PbSnAt4 (P2/m); r²SCAN+rVV10; Sn 5p electron count per atom (filled states): 1.8; centre of gravity of the occupied Sn 5p states with respect to the top of the valence band: -3.06 eV; At 6p electron count per atom (filled states): 5.2; centre of gravity of the occupied At 6p states with respect to the top of the valence band: -2.01 eV
SrPd3Cu2 (P6/mmm); r2SCAN; Re εr at 633 nm wavelength: -5.0; imaginary part of the relative permittivity at 633 nm: 22
karrooite (MgTi2O5); PBEsol; calculated lowest direct band-gap energy E_dir: 2.870 eV; vs expt.: band gap = 3.6 eV (298 K)
Ho14Si4As13 (R-3m), no spin; r2SCAN; volume: 23.3 Å3/atom
Ca2Rh5InSi2 (P4/mbm); r2SCAN; ⟨V_Bader⟩(Ca): 12.2 Å3; ⟨V_Bader⟩(Rh): 20.4 Å3; ⟨V_Bader⟩(In): 17.8 Å3; ⟨V_Bader⟩(Si): 10.5 Å3
Ba3Ag2Zn (P4/mmm); r2SCAN; ε″ (interband, 3 eV): 6.1; ε″ (interband, 5 eV): 3.9
TaNi (P63/mmc); HSE06; density of states N(E) averaged over approximately EF ± 0.4 eV: 0.736 states/eV per atom
Hf2GeAs (R-3m); r2SCAN; volume: 19.8 Å3/atom
BaAg2SnF8 (P2/m); r2SCAN; Sn–F nearest-neighbor distance: 1.97 Å; Ag–F nearest-neighbor distance: 2.38 Å; Ba–F nearest-neighbor distance: 2.61 Å
Ca2Au4GaAl3 (P-4m2); r2SCAN (remark: metallic, and in good metals electrons carry most of the heat); ratio of bulk modulus to shear modulus: 3.25; longitudinal acoustic velocity: 3.85 km/s; shear sound velocity: 1.80 km/s; average sound velocity: 2.02 km/s; Debye temperature: 221 K; lower limit of lattice thermal conductivity: 0.56 W/m-K
Na3Cr2TiS6 (C2/m); r2SCAN; convex hull distance ΔE_hull: 17 meV/atom; E_coh: 4.08 eV/atom; theoretical density: 3.16 g/cc
breyite (CaSiO3) (P-1), interstitial Si, in the growth that favours it most; r²SCAN with HSE06 band edges; E_form at the VBM (q = -2): 14.75 eV